Calculated properties

| Crystal | Symmetry | Case | Theory | Remark | Formation energy [eV/atom] |
|---|---|---|---|---|---|
| Zr4PdAs | P4/mcc | - | r²SCAN | - | -0.71 |
| C6H14ClGdN10O7 | P-1 | - | r2SCAN+rVV10 | - | -0.66 |
| MnGe2I6 | P-31m | - | r2SCAN+U+rVV10 | - | -0.49 |
| ZrCu4Mg | F-43m | - | LDA | - | -0.17 |
| K6Si2OS6 | P21/c | - | r2SCAN+rVV10 | - | -1.56 |
| Sn3Ge5 | I4/mmm | - | r²SCAN | - | 0.30 |
| Ca2HgO2Cl2 | C2/m | - | r²SCAN | - | -2.31 |
| Mg2Ag2Zn | C2/m | - | r²SCAN | - | -0.11 |
| Ba2Sr2Zn3 | R-3m | - | r²SCAN | - | -0.12 |
| Cs2Zr9C9 | P4/nmm | non-spin-polarized | r2SCAN+rVV10 | - | -0.83 |
| TiAgAuGa | P4/nmm | - | MACE-MPA-0 (machine-learned potential) | - | -0.16 |
| Ag4In3Sb | Cmmm | - | r²SCAN | - | 0.12 |
| La11Co5In | C2/m | - | r²SCAN | - | -0.05 |
| PtCuZn3 | C2/c | - | r²SCAN | - | -0.33 |
| Mg6SSe5 | C2/m | - | WC | doubtful: it includes the strain energy of another functional's geometry | -1.31 |
| Ti9Au2Si2C4N2 | R-3m | - | r²SCAN | - | -1.05 |